Simulation summary

Rb3MnH5 in I4/mcm
functional: r²SCAN+rVV10
conventional cell volume: 729.7 Å³
number of formula units Z: 4

HfMoSn in I4mm, No. 107
functional: r²SCAN
conventional cell volume: 115.1 Å³
number of formula units Z: 2

La2NbAsO8 in I-4m2
functional: GGA-PBEsol
conventional cell volume (24 atoms): 372.9 Å³

NdAlH$_{6}$ in R-3m, No. 166
functional: GGA-PBEsol
conventional cell volume (hexagonal axes): 205.8 Å³
number of formula units Z: 3

Ca$_{2}$LaPd$_{4}$Ga$_{2}$ in C2/m, No. 12
functional: r²SCAN
conventional cell volume: 382.0 Å³
number of atoms in the cell: 18
volume per atom: 21.22 Å³

Y2Ge2O7 in C2/m
functional: DFT-LDA
conventional cell volume: 295.7 Å³
number of atoms in the cell: 22

CeIr$_{3}$ in P6$_{3}$/mmc, No. 194
functional: GGA-PBE
conventional cell volume: 137.8 Å³
number of atoms in the cell: 8

CaCuZnAl$_{3}$ in P-6m2, No. 187
functional: r²SCAN
conventional cell volume (Z = 1): 105.8 Å³
volume per atom: 17.63 Å³

Pb2In2STe4 in P-3m1
functional: r²SCAN+rVV10
conventional cell volume (Z = 1): 278.6 Å³

rutile GeO$_{2}$ in P4$_{2}$/mnm, No. 136
functional: PET-OMAD-S (machine-learned potential)
conventional cell volume: 56.51 Å³
number of formula units Z: 2
volume per atom: 9.418 Å³

Sc4InGaN2 in P-6m2
functional: DFT-LDA
conventional cell volume (8 atoms): 125.0 Å³

Hf$_{2}$ZrRu$_{3}$ in P-3m1, No. 164
functional: r²SCAN
conventional cell volume: 203.9 Å³
number of formula units Z: 2